{"formula": "Zr₃Ru₃Ir₃AlIn₂", "sg": "Imm2, #44", "xc": "MACE-MPA-0 (machine-learned potential)", "unit-cell volume [Å³]": 400.8, "number of formula units Z": 2, "volume per atom [Å³]": 16.70}
{"formula": "CoIr₂Te₆", "sg": "C2/m, #12", "xc": "r²SCAN", "unit-cell volume [Å³]": 425.2, "number of atoms in the cell": 18, "volume per atom [Å³]": 23.62}